When BaMg2(PO4)2 (R-3) (at T = 300 K) is calculated with r2SCAN, the cutoff frequency for 50% of the phonon heat transport is 108 cm^-1 and the cutoff frequency for 90% of the phonon heat transport is 346 cm^-1.

When BiGaO3 (Pcca) (at 300 K) is calculated with r2SCAN, the cutoff frequency for 50% of the phonon heat transport is 47 cm^-1 and the cutoff frequency for 90% of the phonon heat transport is 255 cm^-1.

When EuIr2P2 (P3221) (at T = 300 K) is calculated with r2SCAN, the cutoff frequency for 50% of the phonon heat transport is 47 cm^-1 and the cutoff frequency for 90% of the phonon heat transport is 99 cm^-1.

When CuMgCr4Se8 (F-43m) (at 300 K) is calculated with r2SCAN, the cutoff frequency for 50% of the phonon heat transport is 38 cm^-1 and the cutoff frequency for 90% of the phonon heat transport is 91 cm^-1.

We ran r2SCAN+U on Sr2AlVO5 (Ima2) (at 600 K) and found that its cutoff frequency for 50% of the phonon heat transport is 65 cm^-1 and its cutoff frequency for 90% of the phonon heat transport is 397 cm^-1.

We ran r2SCAN on magnesium selenite (Pnma) (at T = 300 K) and found that its cutoff frequency for 50% of the phonon heat transport is 81 cm^-1 and its cutoff frequency for 90% of the phonon heat transport is 229 cm^-1.

When half-Heusler TiCoAs (F-43m) (at 600 K) is calculated with r2SCAN, the cutoff frequency for 50% of the phonon heat transport is 135 cm^-1 and the cutoff frequency for 90% of the phonon heat transport is 229 cm^-1.

We ran r2SCAN on ScAlIrO6 (P-31c) (at 300 K) and found that its cutoff frequency for 50% of the phonon heat transport is 73 cm^-1 and its cutoff frequency for 90% of the phonon heat transport is 185 cm^-1.

When Am2Ge2O7 (Fd-3m) (at T = 300 K) is calculated with r2SCAN, the cutoff frequency for 50% of the phonon heat transport is 55 cm^-1 and the cutoff frequency for 90% of the phonon heat transport is 208 cm^-1.

We ran r2SCAN+U on Ba4Co6F19 (C2) (at T = 300 K) and found that its cutoff frequency for 50% of the phonon heat transport is 44 cm^-1 and its cutoff frequency for 90% of the phonon heat transport is 91 cm^-1.

When β-hafnium nitride iodide (at T = 300 K) is calculated with r2SCAN+rVV10, the cutoff frequency for 50% of the phonon heat transport is 69 cm^-1 and the cutoff frequency for 90% of the phonon heat transport is 124 cm^-1.

When cesium hexatantalate (I4/m) (at T = 300 K) is calculated with r2SCAN, the cutoff frequency for 50% of the phonon heat transport is 23 cm^-1 and the cutoff frequency for 90% of the phonon heat transport is 95 cm^-1.

We ran r2SCAN on PtSiS (Pca21) (at 300 K) and found that its cutoff frequency for 50% of the phonon heat transport is 78 cm^-1 and its cutoff frequency for 90% of the phonon heat transport is 111 cm^-1.

We ran r2SCAN+rVV10 on CoCrSe2 (Pmm2) (at T = 600 K) and found that its cutoff frequency for 50% of the phonon heat transport is 44 cm^-1 and its cutoff frequency for 90% of the phonon heat transport is 100 cm^-1.

We ran r2SCAN on ZnMoO4 (P-1) (at 300 K) and found that its cutoff frequency for 50% of the phonon heat transport is 39 cm^-1.

When lutetium metaphosphate (Cc) (at T = 300 K) is calculated with r2SCAN, the cutoff frequency for 50% of the phonon heat transport is 46 cm^-1.

When CrAsTe (Pca21) (at 600 K) is calculated with r2SCAN, the cutoff frequency for 50% of the phonon heat transport is 60 cm^-1 and the cutoff frequency for 90% of the phonon heat transport is 89 cm^-1.

We ran r2SCAN on Hf3Ni3As4 (I-43d) (at 600 K) and found that its cutoff frequency for 50% of the phonon heat transport is 37 cm^-1 and its cutoff frequency for 90% of the phonon heat transport is 123 cm^-1.

We ran r2SCAN on AlB2-type niobium diboride (at T = 600 K) and found that its cutoff frequency for 50% of the phonon heat transport is 151 cm^-1 and its cutoff frequency for 90% of the phonon heat transport is 470 cm^-1.

When Lu3RuO7 (Amm2) (at T = 600 K) is calculated with r2SCAN, the cutoff frequency for 50% of the phonon heat transport is 50 cm^-1 and the cutoff frequency for 90% of the phonon heat transport is 264 cm^-1.

We ran r2SCAN on PdIn6Ga2O8 (Fm-3m) (at T = 300 K) and found that its cutoff frequency for 50% of the phonon heat transport is 54 cm^-1 and its cutoff frequency for 90% of the phonon heat transport is 123 cm^-1.

When GeTeSe (C2/m) (at T = 600 K) is calculated with r2SCAN+rVV10, the cutoff frequency for 50% of the phonon heat transport is 60 cm^-1 and the cutoff frequency for 90% of the phonon heat transport is 103 cm^-1.

When ZnRuSbO6 (P42nm) (at T = 300 K) is calculated with r2SCAN, the cutoff frequency for 50% of the phonon heat transport is 77 cm^-1 and the cutoff frequency for 90% of the phonon heat transport is 181 cm^-1.

When KCuGaF6 (P21/c) (at T = 300 K) is calculated with r2SCAN, the cutoff frequency for 50% of the phonon heat transport is 52 cm^-1 and the cutoff frequency for 90% of the phonon heat transport is 422 cm^-1.

When Tb(SeO3)Cl (Pnma) (at T = 300 K) is calculated with r2SCAN, the cutoff frequency for 50% of the phonon heat transport is 44 cm^-1 and the cutoff frequency for 90% of the phonon heat transport is 148 cm^-1.

When KTbS2 (R-3m) (at T = 600 K) is calculated with r2SCAN+rVV10, the cutoff frequency for 50% of the phonon heat transport is 64 cm^-1 and the cutoff frequency for 90% of the phonon heat transport is 125 cm^-1.

When MnSc2Se4 (Fd-3m) (at T = 600 K) is calculated with r2SCAN, the cutoff frequency for 50% of the phonon heat transport is 38 cm^-1 and the cutoff frequency for 90% of the phonon heat transport is 105 cm^-1.

When Ba2Bi2O2Se3 (C2/m) (at T = 600 K) is calculated with r2SCAN+rVV10, the cutoff frequency for 50% of the phonon heat transport is 38 cm^-1 and the cutoff frequency for 90% of the phonon heat transport is 296 cm^-1.

We ran r2SCAN on γ-lithium metaborate (at T = 300 K) and found that its cutoff frequency for 50% of the phonon heat transport is 138 cm^-1 and its cutoff frequency for 90% of the phonon heat transport is 344 cm^-1.

When Ba3CaPdO6 (R-3c) (at T = 600 K) is calculated with r2SCAN, the cutoff frequency for 50% of the phonon heat transport is 55 cm^-1 and the cutoff frequency for 90% of the phonon heat transport is 200 cm^-1.

When diamond-cubic germanium (at T = 300 K) is calculated with r2SCAN, the cutoff frequency for 50% of the phonon heat transport is 55 cm^-1 and the cutoff frequency for 90% of the phonon heat transport is 139 cm^-1.

When Ca2Sn3O8 (P63mc) (at T = 600 K) is calculated with r2SCAN, the cutoff frequency for 50% of the phonon heat transport is 62 cm^-1 and the cutoff frequency for 90% of the phonon heat transport is 189 cm^-1.